Formula	Space group	Case	Functional	Result
gallium nitride	-	In_Ga-O_N	HSE06	defect magnetic moment μ in the q = +1 state 0 μB
hexagonal lanthana	P-3m1	Hf_La-Sr_La	HSE06	defect magnetic moment μ in the q = +1 state 1 μB; defect magnetic moment μ in the q = 0 state 0 μB; defect magnetic moment μ in the q = -1 state 1 μB; defect magnetic moment μ in the q = -2 state 0 μB